Simulation summary

Within PET-MAD-S 1.6 (machine-learned potential), Ti3MoIr2 (space group Cmmm, #65) is found to have a formation energy from the elements of -0.82 eV/atom. MgB3N3Se (space group P-3, #147) was studied in r2SCAN, where its formation energy from the elements equals -1.38 eV/atom. GeSeS (space group Pmmn, #59) was studied in r2SCAN+rVV10, where its formation energy from the elements equals -0.31 eV/atom. Within r2SCAN+rVV10, Bi2IrVTe6 (space group R-3m, #166) is found to have a formation energy from the elements of -0.29 eV/atom. Within PET-MAD-S 1.6+D3(BJ) (machine-learned potential), Bi4P2Se3 (space group P-3m1, #164) is found to have a formation energy from the elements of -0.19 eV/atom. SrBi2 (space group C2/m) was studied in r2SCAN+rVV10, where its formation energy from the elements equals -0.61 eV/atom. RhAg3Zn4 (space group P4/mmm) was studied in r2SCAN+D3(BJ)-ATM (remark: doubtful: it includes the strain energy of another functional's geometry), where its formation energy from the elements equals -0.15 eV/atom. LaY3Fe4C4 (space group I4mm) was studied in r2SCAN, where its formation energy from the elements equals -0.13 eV/atom.